First-principles data

compound, symmetry, method, result
BaYNi₂P₂, P3̄m1, r²SCAN, reflectance at a wavelength of 450 nm 30 %; reflectance at a wavelength of 550 nm 35 %; reflectance at a wavelength of 633 nm 52 %; reflectance at a wavelength of 650 nm 53 %
Ba₂Au₃ZnSn₄, P4̄m2, r²SCAN, ε2^inter(0.5 eV) 53; ε2^inter(0.75 eV) 25; ε2^inter(1 eV) 19; ε2^inter(1.25 eV) 18; ε2^inter(1.5 eV) 16; ε2^inter(2 eV) 14
scandium oxysulfide, P6₃/mmc, r2SCAN+rVV10, G-modulus 77 GPa; Young's modulus 198 GPa
aluminium selenide, Cc, r²SCAN, average QTAIM atomic volume of Al 6.4 Å³; average QTAIM atomic volume of Se 38.0 Å³
ZnSnGe2O6, C2/c, r²SCAN, ΔE_hull 106 meV per atom; E_coh 4.57 eV atom⁻¹; ρ_calc 4.82 g/cm3; ΔHf (incl. SOC) -1.610 eV atom⁻¹
CsLuMnSe₃, Cmcm, r²SCAN, TN 117 K; T_MFA 261 K; TCW -324 K; magnon bandwidth 31 meV; max. magnon speed 19 km s⁻¹
P63/mmc Ti(10-11) on Fdd2 Ba3P4(110), -, r2SCAN+rVV10, shortest interfacial contact distance 2.36 Å; interfacial dipole energy 1.43 eV
MgHg3Se4, P-43m, r²SCAN, E_f -0.55 eV atom⁻¹